Simulation summary

compound	space group	system	functional	remark	result
C$_4$H$_9$NO$_2$S	#2	-	SCAN+rVV10	-	calculated lowest direct band-gap energy E$_{dir}$ 4.841 eV
CrNb$_2$Te$_6$	#12	-	r2SCAN+rVV10	-	total magnetic moment per atom 0.0 μ_B/atom
CoMnO3(OH)	Pm	-	the RPA on the volume (on r2SCAN's orbitals)	-	RPA equilibrium volume 7.95 Å³ per atom
Au$_2$FeRh	#99	-	r2SCAN+SOC	-	MAE density -1.02 MJ/m³; MAE -0.40 meV per magnetic atom; spin magnetisation 0.77 T
Ba$_3$InPd$_3$	#63	-	DFT-r2SCAN	-	energy width ΔE of the hyperbolic window 0.00 eV; average imaginary part of the interband relative permittivity (800–2500 nm) 32
CrNbO3	R-3c	-	DFT-PBEsol	-	index of refraction at 589 nm 1.310; index of refraction at 193 nm 2.022; imaginary part of the refractive index at 193 nm 1.341
BrInO	#59	-	r2SCAN+rVV10	-	volume per atom 21 Å³ per atom
B$_3$BiS$_6$	#1	-	DFT-r2SCAN	-	elastic constant C$_{24}$ -8.5 GPa; elastic constant C$_{25}$ 2.5 GPa; elastic constant C$_{26}$ 3.3 GPa; elastic constant C$_{34}$ 4.8 GPa; elastic constant C$_{35}$ 0.7 GPa; elastic constant C$_{36}$ 2.7 GPa
FeNPtV$_2$	#123	-	DFT-r2SCAN	-	total magnetic moment per atom 0.2 μ_B/atom
Cr$_3$Si	#223	-	DFT-r2SCAN	-	L* 83; color coordinate a* 0.00; CIE b* 0.00; metric chroma C*$_{ab}$ 0.00
AsO$_5$Sb	#19	-	DFT-r2SCAN	signs depend on the cell's orientation	piezoelectric strain tensor component d$_{14}$ 1.8 pC/N; piezoelectric strain tensor component d$_{25}$ -0.2 pC/N; piezoelectric strain tensor component d$_{36}$ 0.9 pC/N
AsGa$_2$In$_2$P$_3$	#35	-	PET-OMAD-S (machine-learned potential)	-	volume per atom 23 Å³ per atom
chalcopyrite BCuS$_2$	-	-	r2SCAN+rVV10 with independent particles and HSE06's gap	-	spread in the absorption edge across light polarizations 0.24 eV; IPA optical dielectric constant 7.22; theoretical maximum solar cell efficiency for a film 500 nm thick 1.7 %; absorption coefficient at 589 nm 0.00 per μm
Co$_7$Ru	#139	-	DFT-r2SCAN	-	ρ 9.291 g/cc; average nearest-neighbor distance 2.435 Å; a 4.004 Å; unit cell dimension c 11.45 Å; mean distance d$_{avg}$ of the 14 nearest atoms from the Ru site 2.647 Å
N-apatite Dy$_5$NO$_{12}$Si$_3$	-	-	DFT-PBEsol	4f moments left out	total magnetic moment per atom 0.0 μ_B/atom
NaCdSb	Pnma	holes	HSE06+SOC	-	maximum power factor per unit relaxation time (PF/τ) at 300 K 4.3 ×10¹⁰ W/(m K² s); maximum power factor per unit relaxation time (PF/τ) at 600 K 13 ×10¹⁰ W/(m K² s); maximum power factor per unit relaxation time (PF/τ) at 900 K 23 ×10¹⁰ W/(m K² s)
F$_6$GaSrTl	#149	-	DFT-r2SCAN	-	basal-plane hole effective mass 1.7 m₀; effective mass of holes in the c direction 1.4 m₀
Au$_3$Ca$_2$Ga$_4$Zn	#115	-	DFT-r2SCAN	-	nearest-neighbour Au–Ga distance 2.52 Å; nearest-neighbour Zn–Ga distance 2.58 Å; nearest-neighbour Ca–Ga distance 3.26 Å
La$_2$Se$_4$Sr (321) surface	#122	-	DFT-r2SCAN	-	surface formation energy 0.6 J m-2
Ag$_3$F$_7$Mg$_2$	#139	-	DFT-HSE06	-	high-frequency dielectric constant ε$_∞$ 2.54; refractive index n 1.59; Δn 0.005; normal-incidence reflectivity from ε$_∞$ 0.052; high-frequency polarizability α$_∞$ 12.3 Å³ per formula unit
BNa$_2$RbS$_3$	#59	-	r2SCAN+rVV10	-	modulus of the sodium nuclear quadrupole coupling e²Qq/h 1.88 MHz; max. NQR freq. (Na) 0.940 MHz; EFG V$_{zz}$ (B) 2.40 ×10²¹ V/m²; asymmetry parameter η of the B EFG tensor 0.05; modulus of the boron nuclear quadrupole coupling e²Qq/h 2.36 MHz; max. NQR freq. (B) 1.18 MHz
DyO$_4$Pa	#123	-	DFT-r2SCAN	-	κ$_L$ along the highest-κ direction at 300 K (r2SCAN, BTE) 12.00 W m-1 K-1
I$_6$K$_2$O$_{18}$Pt	#148	-	DFT-r2SCAN	-	modulus of the iodine nuclear quadrupole coupling e²Qq/h 923 MHz; max. NQR freq. (I) 271 MHz
Ag$_3$LiO$_2$	#72	-	DFT-HSE06	-	calculated band-gap energy 1.8 eV
C$_2$In$_3$La$_9$	#164	neutral $\mathrm{N_{i}}$ center, vs. pure elements, 28 atoms/cell	DFT-PBEsol	-	formation energy -2.9 eV
Er$_2$K$_3$S$_6$Y	#12	-	r2SCAN+rVV10 shifted to the HSE06 gap	-	refractive index n for 589 nm light polarised normal to (001) 2.16; refractive index for 589 nm light polarised parallel to the a-axis 2.28; refractive index along the b axis at 589 nm 2.28
Er$_2$Ge$_5$Ru$_3$ (110) surface	#72	outermost layer Ge, subsurface 2 Ru and, on the other side, outermost layer Er, subsurface 2 Ge	DFT-r2SCAN	-	mean specific surface energy 1.67 J m-2; azimuthally averaged mean surface stress (tensile > 0) 2.4 N/m
CMg$_2$Sc$_6$	#225	-	DFT-r2SCAN	-	interband part of Im ε(ω) at a photon energy of 0.5 eV 49; interband part of Im ε(ω) at a photon energy of 0.75 eV 35; interband part of Im ε(ω) at a photon energy of 1 eV 41; interband part of Im ε(ω) at a photon energy of 1.25 eV 29; interband part of Im ε(ω) at a photon energy of 1.5 eV 19; interband part of Im ε(ω) at a photon energy of 2 eV 12
AsIn$_2$N	#123	at 6 gigapascals	DFT-PBEsol	-	frequency of the lowest Γ-point optical mode (negative values denote imaginary frequencies) -150.1 cm^-1
Ag$_4$GaMg$_3$	#166	-	DFT-r2SCAN	-	shear modulus 27.6 GPa; E-modulus 74.0 GPa; Poisson's ratio 0.34; ρ 6.82 g/cc; B 76.9 GPa; universal anisotropy factor A$_U$ 4.4
Cl$_3$I$_3$Lu$_2$	#174	-	PET-MAD-S 1.6 (machine-learned potential)	-	volume per atom 34 Å³ per atom
Cu5O2(AsO4)2	P-1	-	DFT-HSE06	-	calculated band-gap energy 3.1 eV